Simulation summary

Rh(SO₄)F (space group P1̄), holes by r²SCAN+SOC (remark: The undoped crystal's own electrons and holes change the coefficient by 10 μV/K or more up to 10¹⁸ per cm³ at 900 K, and the second set's often at heavier doping and lower temperature too. Those values hang on the gap, and on giving electrons and holes the same relaxation time. r2SCAN usually makes a gap too narrow. HSE06 gives these bands a gap of 3.23 eV) => maximum power factor divided by relaxation time at 300 K 15 ×10¹⁰ W/(m K² s), maximum power factor divided by relaxation time at 600 K 22 ×10¹⁰ W/(m K² s), maximum power factor divided by relaxation time at 900 K 23 ×10¹⁰ W/(m K² s)